Simulation summary

[DFT (r2SCAN)] stannite Cu2MnSnS4 [I-42m] (remark: other calculations of this phase find no net moment): magnetic moment = 5.00 μB per formula unit
[DFT-PBEsol] chalcopyrite CuGaTe₂: magnetic moment = 0.00 μB per formula unit